{"compound": "LiTi2Ir3", "space_group": "P4/mmm", "method": "r2SCAN", "density ρ [g/cm3]": 13.47, "avg. NN distance r_NN [Å]": 2.601, "lattice constant a [Å]": 3.082, "c-axis lattice parameter [Å]": 8.821, "⟨d_NN⟩ (Li site, 12-fold coordination) [Å]": 2.711}
{"compound": "Sr3Cu4", "space_group": "Cmcm", "method": "r2SCAN", "density ρ [g/cm3]": 5.07, "ΔE vs. competing phases [meV per atom]": 71, "crystal binding energy relative to isolated atoms [eV atom⁻¹]": 3.00, "N(E_F) [per eV per atom]": 0.54}
{"compound": "In2ThSe3", "space_group": "C2/m", "method": "r2SCAN+rVV10", "density ρ [g/cm3]": 6.31, "ΔE vs. competing phases [meV per atom]": 111, "crystal binding energy relative to isolated atoms [eV atom⁻¹]": 4.42}
{"compound": "Sr2ZnGe", "space_group": "P21/m", "method": "r2SCAN", "density ρ [g/cm3]": 4.36, "ΔE vs. competing phases [meV per atom]": 39, "crystal binding energy relative to isolated atoms [eV atom⁻¹]": 2.75}
{"compound": "Sr2CaNi3Si6", "space_group": "C2/m", "method": "r2SCAN", "density ρ [g/cm3]": 4.200, "avg. NN distance r_NN [Å]": 2.526, "lattice constant a [Å]": 6.742, "unit cell dimension b [Å]": 11.68, "c-axis lattice parameter [Å]": 6.058, "conventional unit cell angle β [°]": 111.8}
{"compound": "a-Fe69Ta16B5C10 (at.%)", "method": "r2SCAN", "remark": "a learned potential made the glass", "density ρ [g/cm3]": 9.655, "mean number of nearest neighbours": 11.95, "mean nearest-neighbour bond distance [Å]": 2.577, "formation energy [eV atom⁻¹]": 0.122}
{"compound": "FeRh3Be16Al4", "space_group": "P3m1", "method": "r2SCAN", "density ρ [g/cm3]": 4.58, "ΔE vs. competing phases [meV per atom]": 9, "crystal binding energy relative to isolated atoms [eV atom⁻¹]": 4.48, "N(E_F) [per eV per atom]": 0.13}
{"compound": "Pt7Si4", "space_group": "P-43m", "method": "r2SCAN", "density ρ [g/cm3]": 13.70, "crystal binding energy relative to isolated atoms [eV atom⁻¹]": 5.99, "N(E_F) [per eV per atom]": 0.335}